Simulation summary

MEAM (force field) gives MnNi2 (I4/mmm, #139) (remark: doubtful: it relaxed to a cell whose proportions differ from the given one's by over 8%) a volume of the unit cell (6 atoms) of 68.58 Å³.
r²SCAN predicts that ThCoAsN (P4/nmm) has a volume of the unit cell of 136.6 Å³, a number of atoms in the cell of 8 and a volume per atom of 17.08 Å³.
r²SCAN gives WIn2SbO8 (Cmmm, #65) a volume of the unit cell (Z = 2) of 296.2 Å³.
CHGNet 0.3.0 (machine-learned potential) gives GeSi2O6 (C222, #21) a volume of the unit cell (18 atoms) of 268.2 Å³ and a volume per atom of 14.90 Å³.
PET-OMat-S (machine-learned potential) gives Sr2HfPbO6 (P4/mmm, #123) a volume of the unit cell (10 atoms) of 148.8 Å³ and a volume per atom of 14.88 Å³.
r²SCAN gives zinc cyanamide (R-3m, #166) a volume of the unit cell (hexagonal axes, Z = 3) of 127.1 Å³ and a volume per atom of 10.59 Å³.
HSE predicts that Sr2Li2HfSe5 (C2/m, #12) has a volume of the unit cell of 489.9 Å³ and a number of formula units Z of 2.
GGA-PBE predicts that GdY2AuO4 (P4/mmm, #123) has a volume of the unit cell of 140.2 Å³ and a number of formula units Z of 1.
r2SCAN+rVV10 gives K2TiI2Cl4 (I4/mmm, #139) a volume of the unit cell (Z = 2) of 547.0 Å³.
r2SCAN+rVV10 gives ordered SnTe0.25S0.75 (Pm, #6) a volume of the unit cell (8 atoms) of 214.2 Å³.
r²SCAN gives Hf4NiGe (I422) a volume of the unit cell (12 atoms) of 223.0 Å³.
r²SCAN predicts that Y6Ir2Sn (Immm, #71) has a volume of the unit cell (Z = 4) of 951.1 Å³.
HSE predicts that Ga7PSb6 (I-4m2, #119) has a volume of the unit cell of 772.5 Å³, a number of atoms in the cell of 28 and a volume per atom of 27.59 Å³.
rVV10 gives SnFe2I6 (C2/m, #12) a volume of the unit cell (Z = 2) of 637.4 Å³.
r2SCAN+rVV10 gives K2BaHg2Se4 (C2/m, #12) a volume of the unit cell of 560.7 Å³ and a number of formula units Z of 2.
rMS-RPBEl gives VRh4 (I4/m, #87) a volume of the unit cell of 135.6 Å³, a number of atoms in the cell of 10 and a volume per atom of 13.56 Å³.